Simulation summary

DFT (r2SCAN) gives Ta4GeSiC2 (space group P-6m2) an electric field gradient Vzz at C of -0.04 ×10²¹ V/m² and a ηQ(C) of 0.00.
DFT (r2SCAN) predicts that CaYAg2Ga4 intermetallic (space group Amm2) has an electric field gradient Vzz at Ca of -0.58 ×10²¹ V/m², a ηQ(Ca) of 0.31, a magnitude of CQ(Ca) of 0.576 MHz, a highest Ca NQR frequency of 0.122 MHz, an electric field gradient Vzz at Y of 1.05 ×10²¹ V/m² and a ηQ(Y) of 0.87.
DFT (r2SCAN) gives NiCu2Au intermetallic (space group I4/mmm) an electric field gradient Vzz at Ni of 0.52 ×10²¹ V/m², a ηQ(Ni) of 0.00, a magnitude of CQ(Ni) of 2.05 MHz, a highest Ni NQR frequency of 1.02 MHz, an electric field gradient Vzz at Cu of -0.93 ×10²¹ V/m² and a ηQ(Cu) of 0.00.
DFT (r2SCAN) predicts that CsKHgO2 (cesium potassium mercury oxide) (space group I4mm) has an electric field gradient Vzz at Cs of 11.5 ×10²¹ V/m², a ηQ(Cs) of 0.00, a magnitude of CQ(Cs) of 0.951 MHz, a highest Cs NQR frequency of 0.204 MHz, an electric field gradient Vzz at K of 1.46 ×10²¹ V/m² and a ηQ(K) of 0.00.
DFT (r2SCAN) gives TbMn2Ge2 (terbium manganese germanide) (space group I4/mmm) an electric field gradient Vzz at Mn of 0.14 ×10²¹ V/m², a ηQ(Mn) of 0.98, a magnitude of CQ(Mn) of 1.10 MHz, a highest Mn NQR frequency of 0.292 MHz, an electric field gradient Vzz at Ge of 9.32 ×10²¹ V/m² and a ηQ(Ge) of 0.00.
DFT (r2SCAN) gives Ca4Ag2Au5 intermetallic (space group P2/m) an electric field gradient Vzz at Ag of 10.6 ×10²¹ V/m² and a ηQ(Ag) of 0.33.
DFT (r2SCAN) gives InGa4Sn (space group P6/mmm) an electric field gradient Vzz at In of 1.75 ×10²¹ V/m², a ηQ(In) of 0.00, a magnitude of CQ(In) of 32.6 MHz, a highest In NQR frequency of 5.43 MHz, an electric field gradient Vzz at Ga of 9.19 ×10²¹ V/m² and a ηQ(Ga) of 0.00.
DFT (r2SCAN) predicts that Ta2AuZn intermetallic (space group Cmm2) has an electric field gradient Vzz at Zn of -3.10 ×10²¹ V/m², a ηQ(Zn) of 0.45, a magnitude of CQ(Zn) of 9.14 MHz and a highest Zn NQR frequency of 2.65 MHz.
r2SCAN+rVV10 predicts that AuSbTe (space group P21/c) has an electric field gradient Vzz at Sb of 21.1 ×10²¹ V/m², a ηQ(Sb) of 0.24, a magnitude of CQ(Sb) of 277 MHz, a highest Sb NQR frequency of 82.1 MHz, an electric field gradient Vzz at Te of 26.5 ×10²¹ V/m² and a ηQ(Te) of 0.60.
DFT (r2SCAN) gives TiTaInC (space group P-3m1) an electric field gradient Vzz at Ti of 3.12 ×10²¹ V/m², a ηQ(Ti) of 0.00, a magnitude of CQ(Ti) of 18.6 MHz, a highest Ti NQR frequency of 3.99 MHz, an electric field gradient Vzz at Ta of 9.39 ×10²¹ V/m² and a ηQ(Ta) of 0.00.
DFT (r2SCAN) gives MgNi2Ga2 (space group P4/mbm) an electric field gradient Vzz at Mg of 2.53 ×10²¹ V/m², a ηQ(Mg) of 0.00, a magnitude of CQ(Mg) of 12.2 MHz, a highest Mg NQR frequency of 3.65 MHz, an electric field gradient Vzz at Ni of 1.80 ×10²¹ V/m² and a ηQ(Ni) of 0.50.
DFT (r2SCAN) gives YMo2Al4 (space group I4/mmm) an electric field gradient Vzz at Al of -2.94 ×10²¹ V/m², a ηQ(Al) of 0.28, a magnitude of CQ(Al) of 10.4 MHz and a highest Al NQR frequency of 3.08 MHz.
DFT (r2SCAN) gives Ba2AuGe3 (barium gold germanide) (space group P-6m2) an electric field gradient Vzz at Ba of -4.92 ×10²¹ V/m², a ηQ(Ba) of 0.00, a magnitude of CQ(Ba) of 28.1 MHz and a highest Ba NQR frequency of 14.0 MHz.
r2SCAN+rVV10 predicts that HfTe4Cl6 (space group P-1) has an electric field gradient Vzz at Hf of -9.86 ×10²¹ V/m², a ηQ(Hf) of 0.13, a magnitude of CQ(Hf) of 803 MHz and a highest Hf NQR frequency of 172 MHz.
r2SCAN+rVV10 gives CsAuSe3 (space group C2/c) an electric field gradient Vzz at Cs of 3.12 ×10²¹ V/m², a ηQ(Cs) of 0.25, a magnitude of CQ(Cs) of 0.259 MHz and a highest Cs NQR frequency of 0.055 MHz.
DFT (r2SCAN) gives Ag2BiPuSe4 (silver bismuth plutonium selenide) (space group P2/m) an electric field gradient Vzz at Bi of -4.97 ×10²¹ V/m², a ηQ(Bi) of 0.86, a magnitude of CQ(Bi) of 50.7 MHz and a highest Bi NQR frequency of 7.92 MHz.
r2SCAN+rVV10 gives K3SnBr6 (potassium tin bromide) (space group R-3) an electric field gradient Vzz at K of 1.68 ×10²¹ V/m², a ηQ(K) of 0.87, a magnitude of CQ(K) of 2.45 MHz and a highest K NQR frequency of 1.37 MHz.
DFT (r2SCAN) gives HfNbB3 (hafnium niobium boride) (space group Cmcm) an electric field gradient Vzz at Hf of 8.47 ×10²¹ V/m², a ηQ(Hf) of 0.10, a magnitude of CQ(Hf) of 690 MHz, a highest Hf NQR frequency of 148 MHz, an electric field gradient Vzz at Nb of 5.18 ×10²¹ V/m² and a ηQ(Nb) of 0.13.
DFT (r2SCAN) gives Rh5SnP (rhodium tin phosphide) (space group P4/mmm) an electric field gradient Vzz at Sn of -1.32 ×10²¹ V/m², a ηQ(Sn) of 0.00, an electric field gradient Vzz at P of 2.19 ×10²¹ V/m² and a ηQ(P) of 0.00.
DFT (r2SCAN) predicts that LaCuSnS3 (space group Pnma) has an electric field gradient Vzz at La of -3.23 ×10²¹ V/m², a ηQ(La) of 0.67, a magnitude of CQ(La) of 16.1 MHz, a highest La NQR frequency of 3.29 MHz, an electric field gradient Vzz at Cu of 2.37 ×10²¹ V/m² and a ηQ(Cu) of 0.46.
r2SCAN+rVV10 gives Ba6Pt2Au (space group P-31m) an electric field gradient Vzz at Ba of 1.04 ×10²¹ V/m², a magnitude of CQ(Ba) of 5.95 MHz and a highest Ba NQR frequency of 3.02 MHz.
r2SCAN+rVV10 predicts that C6H14AgClN2O4 (space group P21/m) has an electric field gradient Vzz at Cl of 0.59 ×10²¹ V/m², a ηQ(Cl) of 0.25, a magnitude of CQ(Cl) of 1.17 MHz and a highest Cl NQR frequency of 0.591 MHz.
DFT (r2SCAN) gives Cu4SBr3 (space group Pmn21) an electric field gradient Vzz at S of -0.73 ×10²¹ V/m², a ηQ(S) of 0.01, a magnitude of CQ(S) of 1.23 MHz and a highest S NQR frequency of 0.615 MHz.
DFT (r2SCAN) predicts that Y3Mg3RhPt2 intermetallic (space group P-62m) has an electric field gradient Vzz at Y of 2.67 ×10²¹ V/m², a ηQ(Y) of 0.01, an electric field gradient Vzz at Mg of -0.67 ×10²¹ V/m², a ηQ(Mg) of 0.81, a magnitude of CQ(Mg) of 3.22 MHz and a highest Mg NQR frequency of 0.879 MHz.